First-principles data

Zr₂Nb₃Re(011̄2) in R3̄m / DFT (r2SCAN) / γ_surf: 2.5 J m⁻²
(C₂H₆)(CH₄)(HCl)₂(PCl₂F) in P1, (012) surface / r²SCAN+rVV10 / γ_surf: 0.1 J m⁻²
ordered Sn₀.₇₅Ge₀.₂₅(210) in P4̄m2 / DFT (r2SCAN) / γ_surf: 0.7 J m⁻²
Zr2AlC in R-3m, (11-20) surface, 4.9 Å film / DFT (r2SCAN) / γ_surf: 2.2 J m⁻²
PuRu₂Si₂(100) in I4/mmm, t_film = 8.2 Å / PET-OMat-S (machine-learned potential) / γ_surf: 2.3 J m⁻²
LiGaSe₂(100) in Pna2₁ / DFT (r2SCAN) / γ_surf: 0.4 J m⁻²
Hf₄GaC₂(130) in Cmcm / DFT (r2SCAN) / γ_surf: 2.0 J m⁻²
Y5Bi4Te in I4/m, (110) surface, 13.9 Å film / hybrid DFT (HSE06) (remark: doubtful: it includes the strain energy of another functional's geometry) / γ_surf: 0.8 J m⁻²